compound, symmetry, theory, result
Hf8Ta4C7N4, P3m1, r2SCAN, cell volume V 279.4 Å³; number of atoms in the cell 23
sodium manganese trichloride, I-4, r2SCAN+U, cell volume V 1116 Å³; number of formula units Z 8
MgNa2SnSe4, I-4, PET-MAD-S 1.6 (machine-learned potential), cell volume V 472.9 Å³; number of formula units Z 2
stannite Cu2CdSnSe4, I-42m, PET-MAD-S 1.6+D3(BJ) (machine-learned potential), cell volume V (16 atoms) 386.4 Å³
CdHg6SeS6, Imm2, Stillinger-Weber (force field), cell volume V (Z = 2) 713.4 Å³; volume per atom 25.48 Å³
Ti2Ta5Hf, I4/mmm, TM, cell volume V 288.0 Å³; number of atoms in the cell 16
tungsten triselenide, Pm-3m, r2SCAN+SOC, cell volume V 119.2 Å³; number of formula units Z 1; volume per atom 29.80 Å³
Ca2Ga3, Fdd2, BEEF-vdW, cell volume V (Z = 8) 957.2 Å³